DFT results

Crystal; Symmetry; Theory; Result
VMo2P; I-42m; DFT (r2SCAN); root-mean-square Fermi velocity 1.82 10⁵ m/s
Na6SnSb; P3m1; DFT (r2SCAN); "root-mean-square Fermi velocity 3.38 10⁵ m/s; ratio of the middle to the lowest plasma frequency 7.9"
MoRh2B2; P3_1; DFT (r2SCAN); root-mean-square Fermi velocity 1.35 10⁵ m/s
Rh2Cd5; Pbam; DFT (r2SCAN); "root-mean-square Fermi velocity 5.26 10⁵ m/s; ratio of the middle to the lowest plasma frequency 1.3"
Mn2RuRh; Fm-3m; DFT (r2SCAN); root-mean-square Fermi velocity 3.53 10⁵ m/s
Fe2N; P-1; DFT (r2SCAN); "root-mean-square Fermi velocity 1.94 10⁵ m/s; excess of the majority spin's squared plasma frequency over the minority's -2.1 eV²"
Y3Ru2Ge3; Cmcm; DFT (r2SCAN); root-mean-square Fermi velocity 3.02 10⁵ m/s
TiMoB4; P6/mmm; DFT (r2SCAN); root-mean-square Fermi velocity 6.11 10⁵ m/s
Ni4Sn3P9; R3; DFT (r2SCAN); root-mean-square Fermi velocity 1.99 10⁵ m/s
Ni2GeP5; C2/m; DFT (r2SCAN); root-mean-square Fermi velocity 3.20 10⁵ m/s
SbTe2; P-3m1; DFT (r2SCAN); "root-mean-square Fermi velocity 10.44 10⁵ m/s; mean plasma frequency within the layers in r2SCAN 7.05 eV"
Y3Pd2; R-3; DFT (r2SCAN); root-mean-square Fermi velocity 1.78 10⁵ m/s